DFT results

At the r²SCAN+rVV10 level, Sb-121 Moessbauer spectrometry of monoclinic SbTe₄Ti (space group #12) shows a Sb isomer shift relative to InSb of -4.19 mm/s, a quadrupole coupling eQV_zz at the Sb site of -2.28 mm/s, a principal component of the electric field gradient at the antimony site of 5.20 ×10²¹ V/m² and a quadrupole asymmetry parameter for antimony of 0.78.